1. WO(P2O7) (Pnma): HSE calculated electronic band gap 3.54 eV
2. In3NiLa4 (No. 25): WC calculated electronic band gap 0.00 eV
3. IrCs2Cl2Br4 (No. 139): r²SCAN calculated electronic band gap 0.00 eV
4. YAl3N4 (Pmc21): r²SCAN calculated electronic band gap 3.03 eV